Computed values

Li3MgPb4 (space group Im-3m) by r²SCAN → net magnetic moment 0.00 μB/formula unit
FrMnBr2Cl (space group Cmcm, #63) by GGA-PBEsol (remark: not the ground state) → net magnetic moment 5.0 μB/formula unit
ScFeCo (space group Imma, #74) by vdW-DF-C09 → net magnetic moment 2.70 μB/formula unit
Y2Co2O5 (space group P42/m, #84) by LDA+U (remark: another spin order may be lower) → net magnetic moment 4.00 μB/formula unit
GdSb2 (space group P4/nmm) by GGA-PBEsol → net magnetic moment 0.00 μB/formula unit
CaMgCr4O8 (space group F-43m, #216) by GGA-PBEsol (remark: not the ground state) → net magnetic moment 12.00 μB/formula unit
Mn2N (space group P-31m) by LDA (VWN) (remark: other calculations of this phase find no net moment) → net magnetic moment 3.86 μB/formula unit
CsNiRhCl6 (space group P-31m, #162) by r2SCAN+rVV10 (remark: another spin order may be lower) → net magnetic moment 2.00 μB/formula unit
chalcopyrite silver indium sulfide (space group I-42d, #122) by HSE → net magnetic moment 0.00 μB/formula unit
CoCu2 (space group I4/mmm, #139) by GGA-PBE (remark: another spin order may be lower) → net magnetic moment 1.60 μB/formula unit
anti-Ruddlesden-Popper Ca4Sb2O (space group I4/mmm) by r2SCAN+rVV10 → net magnetic moment 0.00 μB/formula unit
Ca2BeSb2 (space group I-42d) by r2SCANh → net magnetic moment 0.00 μB/formula unit
ScMn2P2 (space group I4/mmm) by optPBE-vdW (remark: other calculations of this phase find no net moment) → net magnetic moment 1.49 μB/formula unit
Sr2FeCrO5 (space group Pmc21, #26) by r2SCAN+U → net magnetic moment 0.00 μB/formula unit
CaPbCu2SnTe4 (space group P1) by r2SCAN+rVV10 → net magnetic moment 0.00 μB/formula unit
Ti3Co4Cu (space group R-3m, #166) by revTPSS (remark: the magnetic order is undecided) → net magnetic moment 0.00 μB/formula unit
ZnSi2O5 (space group P21/c, #14) by r2SCAN+rVV10 → net magnetic moment 0.00 μB/formula unit
Co3Pt2Pd5 (space group P4/mmm, #123) by LDA (remark: another spin order may be lower) → net magnetic moment 7.63 μB/formula unit
MoBrCl2 (space group R-3c, #167) by r2SCAN+U+rVV10 → net magnetic moment 1.0 μB/formula unit
AcAuPb (space group P63mc) by r²SCAN → net magnetic moment 0.00 μB/formula unit
CuFe2IO6 (space group R3) by r²SCAN (remark: not the ground state) → net magnetic moment 10.0 μB/formula unit
UO2(SO4) (space group I-43d) by r²SCAN → net magnetic moment 0.00 μB/formula unit
Cs2SbO2(AsO4) (space group P21/m, #11) by r²SCAN → net magnetic moment 0.00 μB/formula unit
KYHf2N4 (space group R-3m, #166) by r²SCAN → net magnetic moment 0.00 μB/formula unit